Calculated properties

Within r2SCAN, KSiF₅ in Imm2, No. 44 is found to have a unit cell volume (14 atoms) of 234.4 Å³.

Within MACE-MPA-0 (machine-learned potential), Ru₄Co₄Au in I4/mmm, No. 139 is found to have a unit cell volume of 237.4 Å³ and a number of formula units Z of 2.

Within PET-OMat-S+D3(BJ) (machine-learned potential), Hg4Te3Se in P-43m is found to have a unit cell volume of 270.1 Å³ and a number of formula units Z of 1.

Within MACE-MPA-0 (machine-learned potential), NbAu₅ in P2/m, No. 10 (remark: doubtful: it relaxed to a cell whose proportions differ from the given one's by over 8%) is found to have a unit cell volume (Z = 1) of 108.6 Å³.